Q: What does HSE06+SOC give for valence-band holes in BaMg$_4$Ge$_3$ (P4/mmm)?
A: The Seebeck coefficient S at room temperature and doping concentration 1e+18 cm⁻³ is 37 uV/K, the Seebeck coefficient S at room temperature and doping concentration 1e+19 cm⁻³ is 39 uV/K, the Seebeck coefficient S at room temperature and doping concentration 1e+20 cm⁻³ is 51 uV/K and the Seebeck coefficient S at room temperature and doping concentration 1e+21 cm⁻³ is 48 uV/K.

Q: What does HSE06+SOC give for holes in HfP2O6F2 (P-3m1)?
A: The Seebeck coefficient S at room temperature and doping concentration 1e+18 cm⁻³ is 648 uV/K, the Seebeck coefficient S at room temperature and doping concentration 1e+19 cm⁻³ is 450 uV/K, the Seebeck coefficient S at room temperature and doping concentration 1e+20 cm⁻³ is 254 uV/K and the Seebeck coefficient S at room temperature and doping concentration 1e+21 cm⁻³ is 75 uV/K.

Q: What does HSE06+SOC give for valence-band holes in Li$_4$SeO$_5$ (C2/c)?
A: The Seebeck coefficient S at room temperature and doping concentration 1e+18 cm⁻³ is 681 uV/K, the Seebeck coefficient S at room temperature and doping concentration 1e+19 cm⁻³ is 483 uV/K, the Seebeck coefficient S at room temperature and doping concentration 1e+20 cm⁻³ is 289 uV/K and the Seebeck coefficient S at room temperature and doping concentration 1e+21 cm⁻³ is 123 uV/K.

Q: What does HSE06+SOC give for valence-band holes in Cs$_2$LiScI$_6$ (P$\bar{3}$m1)?
A: The Seebeck coefficient S at room temperature and doping concentration 1e+18 cm⁻³ is 574 uV/K, the Seebeck coefficient S at room temperature and doping concentration 1e+19 cm⁻³ is 377 uV/K, the Seebeck coefficient S at room temperature and doping concentration 1e+20 cm⁻³ is 196 uV/K and the Seebeck coefficient S at room temperature and doping concentration 1e+21 cm⁻³ is 83 uV/K.

Q: What does HSE06+SOC give for electrons in the conduction band of YBi(BO$_3$)$_2$ (R$\bar{3}$)?
A: The Seebeck coefficient S at room temperature and doping concentration 1e+18 cm⁻³ is -659 uV/K, the Seebeck coefficient S at room temperature and doping concentration 1e+19 cm⁻³ is -461 uV/K, the Seebeck coefficient S at room temperature and doping concentration 1e+20 cm⁻³ is -267 uV/K and the Seebeck coefficient S at room temperature and doping concentration 1e+21 cm⁻³ is -103 uV/K.

Q: What does r2SCAN+SOC give for electrons in the conduction band of MgAl$_2$S$_4$ (Pnma)?
A: The Seebeck coefficient S at room temperature and doping concentration 1e+18 cm⁻³ is -516 uV/K, the Seebeck coefficient S at room temperature and doping concentration 1e+19 cm⁻³ is -319 uV/K and the Seebeck coefficient S at room temperature and doping concentration 1e+20 cm⁻³ is -137 uV/K.

Q: What does HSE06+SOC give for electrons in the conduction band of ZrSnO$_4$ (C2/c)?
A: The Seebeck coefficient S at room temperature and doping concentration 1e+18 cm⁻³ is -427 uV/K, the Seebeck coefficient S at room temperature and doping concentration 1e+19 cm⁻³ is -238 uV/K, the Seebeck coefficient S at room temperature and doping concentration 1e+20 cm⁻³ is -108 uV/K and the Seebeck coefficient S at room temperature and doping concentration 1e+21 cm⁻³ is -48 uV/K.

Q: What does HSE06+SOC give for electrons in the conduction band of ThTa$_2$O$_7$ (C2/m)?
A: The Seebeck coefficient S at room temperature and doping concentration 1e+18 cm⁻³ is -563 uV/K, the Seebeck coefficient S at room temperature and doping concentration 1e+19 cm⁻³ is -365 uV/K, the Seebeck coefficient S at room temperature and doping concentration 1e+20 cm⁻³ is -171 uV/K and the Seebeck coefficient S at room temperature and doping concentration 1e+21 cm⁻³ is -26 uV/K.

Q: What does HSE06+SOC give for electrons in the conduction band of C$_5$H$_4$Cl$_2$Cu$_3$N$_3$ (P2$_1$/m)?
A: The Seebeck coefficient S at room temperature and doping concentration 1e+18 cm⁻³ is -626 uV/K, the Seebeck coefficient S at room temperature and doping concentration 1e+19 cm⁻³ is -428 uV/K, the Seebeck coefficient S at room temperature and doping concentration 1e+20 cm⁻³ is -234 uV/K and the Seebeck coefficient S at room temperature and doping concentration 1e+21 cm⁻³ is -65 uV/K.

Task: estimate the HSE06+SOC result for electrons in the conduction band of CdZnS$_2$ (I$\bar{4}$2d).
Answer: Seebeck coefficient S at room temperature and doping concentration 1e+18 cm⁻³ -280 uV/K, Seebeck coefficient S at room temperature and doping concentration 1e+19 cm⁻³ -111 uV/K and Seebeck coefficient S at room temperature and doping concentration 1e+20 cm⁻³ -29 uV/K

Q: What does HSE06+SOC give for electrons in the conduction band of TaNb$_3$V$_4$O$_{20}$ (Pm)?
A: The Seebeck coefficient S at room temperature and doping concentration 1e+18 cm⁻³ is -494 uV/K, the Seebeck coefficient S at room temperature and doping concentration 1e+19 cm⁻³ is -302 uV/K, the Seebeck coefficient S at room temperature and doping concentration 1e+20 cm⁻³ is -138 uV/K and the Seebeck coefficient S at room temperature and doping concentration 1e+21 cm⁻³ is -41 uV/K.

Q: What does HSE06+SOC give for valence-band holes in CsCa(NO$_2$)$_3$ (R3) (remark: The holes are so heavy that they may hop rather than move in bands, which the calculation assumes)?
A: The Seebeck coefficient S at room temperature and doping concentration 1e+18 cm⁻³ is 784 uV/K, the Seebeck coefficient S at room temperature and doping concentration 1e+19 cm⁻³ is 586 uV/K, the Seebeck coefficient S at room temperature and doping concentration 1e+20 cm⁻³ is 388 uV/K and the Seebeck coefficient S at room temperature and doping concentration 1e+21 cm⁻³ is 194 uV/K.